{"formula": "orthorhombic MgPd8Sb2", "sg": "Immm", "xc": "DFT-r2SCAN", "resistivity times mean free path along worst axis [×10⁻¹⁶ Ω m²]": 22.8}
{"formula": "MoS2", "sg": "P63/mmc", "case": "holes", "xc": "HSE06 + spin-orbit coupling", "Seebeck coefficient at 300 K (doping 1e+18 per cm³) [μV/K]": 482, "Seebeck coefficient at 300 K (doping 1e+19 per cm³) [μV/K]": 286, "Seebeck coefficient at 300 K (doping 1e+21 per cm³) [μV/K]": 47}
{"formula": "monoclinic Ga2S3 (gallium sesquisulfide)", "sg": "Cm", "case": "+0.8% uniaxial strain parallel to [001]", "xc": "DFT-PBEsol", "energy relative to the unstrained cell [meV/atom]": 0.077, "uniaxial stress, positive in tension [GPa]": 0.266}
{"formula": "C4H16I4N2O2Pb", "sg": "P21/c", "xc": "r2SCAN+rVV10", "bulk over shear modulus": 2.27, "longitudinal sound speed [km/s]": 2.83, "transverse sound speed [km/s]": 1.49, "mean sound speed [km/s]": 1.66, "Debye temperature [K]": 207, "minimum lattice thermal conductivity [W/(m K)]": 0.57}
{"formula": "Cu2Sc2Ge4O13", "sg": "P21/m", "xc": "DFT-r2SCAN", "elastic constant (C11) [GPa]": 127, "elastic constant (C12) [GPa]": 48.9, "elastic constant (C13) [GPa]": 77.0, "elastic constant (C22) [GPa]": 101, "elastic constant (C23) [GPa]": 66.4, "elastic constant (C33) [GPa]": 280}
{"formula": "cubic TaV2Ru", "sg": "F-43m", "xc": "DFT-r2SCAN", "sizes of spin moments (with spin-orbit coupling, Ru) [μB]": 0.21, "net spin moment (with spin-orbit coupling) [μB per formula unit]": 0.72}
{"formula": "orthorhombic NaGaH4 (sodium tetrahydrogallate)", "sg": "Cmcm", "xc": "GAM", "lowest optical phonon at the zone centre (negative if imaginary) [cm⁻¹]": 48.79, "mean electronic relative permittivity": 2.742, "long-wavelength refractive index (mean over directions)": 1.656}
{"formula": "BiGaTeO6", "sg": "P312", "case": "Bi on Ga's site", "xc": "r2SCAN with HSE06 band edges", "remark": "further charges may be stable", "zero phonon line (electron capture at charge +2) [eV]": 2.17, "relaxation energy (electron capture at charge +2) [eV]": 1.08, "mean phonon energy (electron capture at charge +2) [meV]": 72, "lower bound on the Huang Rhys factor (electron capture at charge +2)": 15.1, "classical barrier to nonradiative capture (electron capture at charge +2) [eV]": 0.27, "emission peak if radiative (electron capture at charge +2) [eV]": 1.09}
{"formula": "Ag2AuF", "sg": "R3m", "xc": "DFT-r2SCAN", "energy of formation [eV/atom]": -0.64}
{"formula": "Pr3Si2S8I", "sg": "C2/c", "case": "at 600 K", "xc": "DFT-r2SCAN", "frequency below which heat is carried in 100 nm grains (50%) [cm-1]": 37, "frequency below which heat is carried in 100 nm grains (90%) [cm-1]": 153}
{"formula": "monoclinic Cs2RbUS4", "sg": "P2/m", "xc": "r2SCAN+rVV10", "net moment [μB/atom]": 0.00}
{"formula": "tetragonal SeS (selenium monosulfide)", "sg": "P4/nmm", "xc": "r2SCAN+rVV10, for the best-conducting or the mean polarisation", "energy of the lowest plasmon for the best-conducting or the mean polarisation [eV]": 3.90}
{"formula": "orthorhombic RbAu2Ga", "sg": "Pmna", "case": "(1 0 1) surface plane", "xc": "DFT-r2SCAN", "surface energy [J/m2]": 0.34}
{"formula": "Tb2Au2In", "sg": "P4/mbm", "xc": "DFT-r2SCAN", "resistivity at 300 K (a) [μΩ cm]": 76, "resistivity at 300 K (c) [μΩ cm]": 32}
{"formula": "orthorhombic Sc4ZrIn", "sg": "Pmmm", "xc": "DFT-r2SCAN", "net moment [μB/atom]": 0.17}
{"formula": "Ba2CaBi2", "sg": "Cmc21", "case": "La on Ca's site", "xc": "r2SCAN+rVV10 with HSE06 band edges", "transition level above valence band (+1/0) [eV]": 1.34, "transition level below conduction band (+1/0) [eV]": 0.02}
{"formula": "monoclinic C18H6Mn3O12", "sg": "P2_1/c", "xc": "r2SCAN+rVV10 shifted to the HSE06 gap", "refractive index at long wavelengths": 1.84, "electronic permittivity": 3.38, "refractive index at 589 nm": 1.89, "birefringence at long wavelengths": 0.300, "birefringence at 589 nm": 0.337, "Abbe number": 24}
{"formula": "tetragonal Ta2VO6", "sg": "P4_2/mnm", "xc": "DFT-r2SCAN", "remark": "not the ground state", "lattice constant a [Å]": 4.773, "lattice constant c [Å]": 9.105, "density [g/cm³]": 8.146, "mean distance to the nearest neighbour [Å]": 1.996, "experiment": "a = 4.758, c = 9.159 Å (trirutile)"}
{"formula": "P4132 Nb3Al2C(100) on C2/c Nb2O5(111)", "xc": "r2SCAN+rVV10", "remark": "this method failed a lab check: work of separation", "work of separation [J/m²]": 2.08}
{"formula": "hexagonal CaAg3Ga2", "sg": "P6/mmm", "xc": "DFT-r2SCAN", "volume [Å³/atom]": 19.8}
{"formula": "orthorhombic RhPd2PtSn2", "sg": "Pmc2_1", "xc": "DFT-r2SCAN", "plasma frequency [eV]": 2.97, "rms Fermi velocity [×10⁵ m/s]": 4.97, "resistivity times mean free path [×10⁻¹⁶ Ω m²]": 29.6, "lowest plasma frequency [eV]": 2.36, "highest plasma frequency [eV]": 3.74, "resistivity times mean free path along best axis [×10⁻¹⁶ Ω m²]": 19.0}
{"formula": "orthorhombic LaLuSi2", "sg": "Amm2", "xc": "DFT-r2SCAN", "bulk modulus [GPa]": 81}
{"formula": "hexagonal YNiCu4", "sg": "P-6m2", "xc": "DFT-r2SCAN", "reflectance (450 nm) [%]": 59, "reflectance (550 nm) [%]": 61, "reflectance (633 nm) [%]": 60, "reflectance (650 nm) [%]": 61}
{"formula": "monoclinic ZrMnO4", "sg": "P2_1/c", "case": "P = 6 GPa", "xc": "DFT-r2SCAN", "volume [Å³/atom]": 10.7}
{"formula": "P4S10", "sg": "P-1", "xc": "DFT-r2SCAN", "electronic permittivity by r2SCAN": 4.30}
{"formula": "Na6Ga2As3P", "sg": "Cm", "xc": "DFT-PBEsol", "remark": "doubtful", "mean electronic relative permittivity": 9.029, "long-wavelength refractive index (mean over directions)": 3.005}
{"formula": "rhombohedral Ba2V3(PF6)F18", "sg": "R-3", "xc": "DFT-HSE06", "net moment [μB/atom]": 0.00}
{"formula": "cubic ordered Ga0.25Al0.75P", "sg": "P-43m", "case": "substitutional O on the P site", "xc": "r2SCAN with HSE06 band edges", "unpaired electrons (charge +1)": 0.00, "unpaired electrons (charge 0)": 1, "unpaired electrons (charge -1)": 0.00}
{"formula": "triclinic K2NF7", "sg": "P-1", "xc": "DFT-r2SCAN", "effective density of valence states at 300 K [per cm³]": 1.8e+21, "distance to the next valence band of its spin [eV]": 0.00, "distance to the valence top of the other spin [eV]": 0.21}
{"formula": "Ag2HgSiSeS3", "sg": "Cm", "case": "(010) surface", "xc": "the study of adsorption in HSE06 (starting from r2SCAN's structures)", "remark": "at this coverage", "adsorption energy of H by HSE06 [eV]": 0.33}
{"formula": "alpha-N", "sg": "Pa-3", "xc": "rev-vdW-DF2", "lattice constant a [Å]": 5.503, "density [g/cm³]": 1.117, "mean distance to the nearest neighbour [Å]": 1.111, "shortest distance from N to its first shell of neighbours [Å]": 1.111, "longest distance from N to its first shell of neighbours [Å]": 1.111, "experiment": "a = 5.661 Å (α, below -237.6 C), density = 1.03 g/cm³ (solid, corrected to 0 K)"}
{"formula": "rhombohedral TiNbC2", "sg": "R-3m", "xc": "DFT-r2SCAN", "energy of formation [eV/atom]": -0.84}